DFT results

We ran r²SCAN with HSE06 band edges on a sulfur-on-zinc antisite (SZn) in Cd1 S3 Zn2 in Cc, monoclinic (4a (0.0, 0.25, 0.5)) and found that its E(-/2-) - E_VBM is 1.94 eV and its E_CBM - E(-/2-) is 0.88 eV.
When an arsenic-on-tin substitution (AsSn) in Heusler Ru2TiSn is calculated with r²SCAN with HSE06 band edges (remark: further charges may be stable), the E(+/0) - E_VBM is 0.67 eV and the E_CBM - E(+/0) is 0.00 eV.
We ran r²SCAN+rVV10 with HSE06 band edges on the zinc vacancy (VZn) in Mg1 Se2 Zn1 in Pmc21, orthorhombic and found that its E(-/2-) - E_VBM is 1.58 eV and its E_CBM - E(-/2-) is 1.42 eV.
We ran r²SCAN with HSE06 band edges on the magnesium vacancy (VMg) in As4 Cd1 Mg1 Si2 in I-4, tetragonal (remark: further charges may be stable) and found that its E(-/2-) - E_VBM is 0.70 eV and its E_CBM - E(-/2-) is 1.19 eV.
We ran HSE06 on interstitial Se in Be5Te3Se2 in I-4m2 and found that its E(0/2-) - E_VBM is 2.50 eV and its E_CBM - E(0/2-) is 0.15 eV.
When a nitrogen-on-oxygen substitution (NO) in Ge1 O6 Si2 in C2/c, monoclinic (Wyck. 8f, x/a = 0.11, y/b = 0.3, z/c = 0.15) is calculated with HSE06 (remark: further charges may be stable), the E(0/-) - E_VBM is 3.54 eV and the E_CBM - E(0/-) is 3.09 eV.
We ran r²SCAN+rVV10 with HSE06 band edges on an iron-on-magnesium substitution (FeMg) in Cu2 Mg1 Si1 Te4 in I-42m, tetragonal (remark: further charges may be stable) and found that its E(+/0) - E_VBM is 0.07 eV, its E_CBM - E(+/0) is 1.50 eV, its E(0/-) - E_VBM is 1.27 eV and its E_CBM - E(0/-) is 0.29 eV.
We ran HSE06 on Si on B's site in Y(BH4)3 in Fm-3c and found that its E(+/0) - E_VBM is 4.80 eV, its E_CBM - E(+/0) is 1.09 eV, its E(0/-) - E_VBM is 5.07 eV and its E_CBM - E(0/-) is 0.82 eV.